First-principles data

Q: What does r2SCAN+rVV10 give for zinc tin nitride [Pmc2_1]?
A: The unit cell volume (Z = 2) is 106.6 Å³.

Task: estimate the AM05 result for diamond cubic Si [Fd-3m].
Answer: volume of the unit cell 160.7 Å³ and number of atoms in the cell 8

Q: What does r2SCAN+SOC give for BaPt2Cu2Au [Cccm]?
A: The unit cell volume is 452.5 Å³ and the number of formula units Z is 4.

Task: estimate the r²SCAN result for Cu6ZnIn [P-6m2].
Answer: unit cell volume 103.0 Å³ and number of formula units Z 1

Task: estimate the HSE06 result for ZnBiAsO5 [P-1].
Answer: unit-cell volume 217.5 Å³ and number of atoms in the cell 16

Q: What does LDA give for Lu2NbVO8 [I-4m2]?
A: The unit cell volume is 306.4 Å³ and the number of formula units Z is 2.

Task: estimate the r2SCAN+U result for Cs2CoSiO4 [Cmc21].
Answer: cell volume V (Z = 4) 594.2 Å³

Task: estimate the PBEsol result for ScInN2 [Pmm2].
Answer: conventional cell volume 142.9 Å³ and number of formula units Z 3

Task: estimate the PBE result for AsP [P2_13].
Answer: unit cell volume 175.1 Å³ and number of atoms in the cell 8

Task: estimate the r²SCAN result for La8Sn2Ge [C2/m].
Answer: unit-cell volume 713.5 Å³ and number of atoms in the cell 22

Task: estimate the r2SCAN+rVV10 result for Rb4Sc3O6 [P-62m].
Answer: cell volume V (Z = 2) 580.1 Å³

Task: estimate the r²SCAN result for Al5N4P [Imm2].
Answer: volume of the conventional unit cell (20 atoms) 239.2 Å³

Task: estimate the r²SCAN result for cubic K2PtBr6 [Fm-3m].
Answer: unit-cell volume 1115 Å³ and number of formula units Z 4

Q: What does r²SCAN give for LaYP2 [R-3m]?
A: The unit cell volume (hexagonal axes, Z = 3) is 304.6 Å³.

Task: estimate the PET-OMAD-S+D3(BJ) (machine-learned potential) result for CB4Cl6O [R3m].
Answer: unit cell volume (hexagonal axes) 742.5 Å³, number of atoms in the cell 36 and volume per atom 20.63 Å³

Task: estimate the rVV10 result for SnBiSbTe4 [R-3m].
Answer: cell volume (hexagonal axes) 1461 Å³, number of atoms in the cell 42 and volume per atom 34.79 Å³